First-principles data

- CH₇ClCuN₂O₆ (Pnma): r2SCAN+U+rVV10 unit-cell volume (72 atoms) 686.2 Å³
- CrTiCl5 (Immm): PBEsol volume of the conventional unit cell 335.1 Å³, number of formula units Z 2
- HfSnO₄ (Pmmm): SevenNet-0 (machine-learned potential) unit cell volume (Z = 2) 151.6 Å³
- ZnIn2Se4 (I-4): r2SCAN unit cell volume (Z = 2) 384.9 Å³
- Pd₃SnO₅ (P2/m): r2SCAN+rVV10 unit cell volume (Z = 8) 882.7 Å³
- La₆C₂NSe₃ (C2/m): r2SCAN unit-cell volume (Z = 2) 581.0 Å³
- NbVMo₂ (F4̄3m): r2SCAN volume of the unit cell (Z = 4) 248.5 Å³
- Gd2MgGe2 (P4/mbm): PBE cell volume (Z = 2) 231.9 Å³
- LiHS (Ama2): HSE06 unit cell volume (Z = 4) 189.5 Å³
- Y₃W(PO₄)₄ (P1): r2SCAN unit cell volume 273.8 Å³, number of formula units Z 1
- orthorhombic LaInO₃: PBEsol cell volume (20 atoms) 278.3 Å³
- CaYAl₈ (Cmmm): PET-OMat-S (machine-learned potential) volume of the unit cell (Z = 2) 413.3 Å³
- Ga4Te2SeS (P3m1): PBE+D3(BJ) conventional cell volume 212.5 Å³, number of atoms in the cell 8, volume per atom 26.56 Å³
- TiNb₂Ru₃ (P3̄m1): r2SCAN+SOC conventional cell volume (6 atoms) 92.07 Å³
- ordered Al₀.₂₅Ga₀.₇₅P (P4̄3m): GFN1-xTB (tight binding) unit cell volume 177.7 Å³, number of atoms in the cell 8
- Pb₂MgUO₆ (P2₁/c): r2SCAN unit cell volume (Z = 2) 282.2 Å³, volume per atom 14.11 Å³
- KRbGa2F6 (P1): vdW-DF2 unit cell volume 191.7 Å³, number of formula units Z 1
- Y9Sn4Se10 (C2/m): r2SCAN volume of the unit cell 1204 Å³, number of atoms in the cell 46
- TaRh₆Pt₅ (Cmmm): r2SCAN conventional cell volume (Z = 2) 350.8 Å³, volume per atom 14.62 Å³
- Ti₄PtN₂ (Cmcm): r2SCAN unit cell volume 350.3 Å³, number of atoms in the cell 28
- Pt5Sn (C2/m): MS1 volume of the unit cell 186.1 Å³, number of atoms in the cell 12
- Sc₃B₄C (R3̄m): r2SCAN volume of the conventional unit cell (hexagonal axes, Z = 3) 259.4 Å³, volume per atom 10.81 Å³
- GdDyH2I4 (P-6m2): r2SCAN+rVV10 volume of the conventional unit cell 213.4 Å³, number of formula units Z 1
- willemite-II Si3N4 (I-43d): LDA unit cell volume 264.7 Å³, number of formula units Z 4